Computed values

rhombohedral BaLa2Pt3Sn3 (R32, rhombohedral) by GGA-PBEsol (remark: doubtful: the cell and its end members may not have kept one structure) -> energy of mixing from BaPtSn and LaPtSn in the P-6m2 structure 35.66 meV/atom